Simulation summary

hexagonal Li2O2 in P63/mmc was studied in r2SCAN meta-GGA, where its conventional cell volume equals 63.68 Å³ and its number of formula units Z equals 2.

Within DFT-LDA, Mg$_2$GeSiN$_4$ in P2$_1$ is found to have a cell volume V of 175.3 Å³ and a number of formula units Z of 2.

Within r²SCAN+D3(BJ)-ATM, NaNCO in R-3 is found to have a unit cell volume (hexagonal axes) of 1254 Å³, a number of formula units Z of 18 and a volume per atom of 17.42 Å³.

Within PBE+D3(BJ), K$_2$ICl in P4/mmm is found to have a unit-cell volume of 151.2 Å³, a number of formula units Z of 1 and a volume per atom of 37.80 Å³.

Within PET-OMat-S (machine-learned potential), Ir$_2$CeP$_2$ in P4/nmm is found to have a conventional cell volume of 166.1 Å³ and a number of atoms in the cell of 10.

Within DFT (PBEsol), MgZnSe2 in R3m is found to have a volume of the conventional unit cell (hexagonal axes) of 290.4 Å³ and a number of formula units Z of 3.

C$_{15}$H$_{14}$N$_2$O$_5$W in P2$_1$ was studied in r²SCAN+rVV10, where its volume of the unit cell (74 atoms) equals 784.4 Å³ and its volume per atom equals 10.60 Å³.

Within MACE-MPA-0 (machine-learned potential), TiZr$_2$HfO$_8$ in I-42m is found to have a cell volume V of 273.4 Å³, a number of formula units Z of 2 and a volume per atom of 11.39 Å³.

Within r2SCAN meta-GGA, InZnLaCa in F-43m is found to have a unit cell volume (16 atoms) of 447.0 Å³ and a volume per atom of 27.94 Å³.

Tl2VO2(AsO4) in Pmc21 was studied in r2SCAN meta-GGA, where its unit cell volume (20 atoms) equals 333.6 Å³.

Sn$_2$SiSe$_4$ in Cm was studied in DFT (PBEsol), where its unit cell volume equals 397.9 Å³ and its number of formula units Z equals 2.

Within r2SCAN meta-GGA, MoHf$_{15}$O$_{32}$ in P1 is found to have a volume of the unit cell (48 atoms) of 551.0 Å³ and a volume per atom of 11.48 Å³.

W$_4$TaNbCN$_5$ in Pm was studied in HSE06 hybrid DFT, where its conventional cell volume (Z = 1) equals 123.2 Å³ and its volume per atom equals 10.27 Å³.

WRb$_2$I$_2$Cl$_4$ in I4/mmm was studied in r²SCAN+U+rVV10, where its unit cell volume equals 585.9 Å³ and its number of atoms in the cell equals 18.

Mg$_2$BaS$_3$ in Immm was studied in DFT (PBEsol), where its unit cell volume (Z = 2) equals 270.2 Å³.

Within DFT (PBEsol), CoKSe$_2$ in R3m is found to have a volume of the unit cell (hexagonal axes) of 247.0 Å³ and a number of atoms in the cell of 12.

Within r²SCAN+rVV10, In$_4$Te$_2$S in Pnnm is found to have a volume of the unit cell of 825.7 Å³, a number of atoms in the cell of 28 and a volume per atom of 29.49 Å³.

Within HSE06 hybrid DFT, RuZnY$_2$O$_6$ in P2$_1$/c is found to have a conventional cell volume (Z = 2) of 229.0 Å³.

Within PBEsol+D3, Al$_2$In$_2$P$_3$Sb in Cm is found to have a unit cell volume (16 atoms) of 386.7 Å³.

Within DFT (PBEsol), In$_2$Sc$_3$N$_5$ in C2/m is found to have a unit cell volume of 234.3 Å³, a number of formula units Z of 2 and a volume per atom of 11.71 Å³.

Pt$_2$HfScLa in F222 was studied in PET-OMat-S (machine-learned potential), where its unit cell volume (Z = 4) equals 464.9 Å³.

Within DFT (PBEsol), GaSc$_3$P$_4$ in Cm is found to have a unit cell volume (Z = 2) of 384.6 Å³.

BaFe4O7 in P312 was studied in r2SCAN meta-GGA, where its unit cell volume (Z = 1) equals 157.4 Å³.

Within r2SCAN meta-GGA, TiRu3O8 in P21/c is found to have a volume of the conventional unit cell of 253.2 Å³, a number of atoms in the cell of 24 and a volume per atom of 10.55 Å³.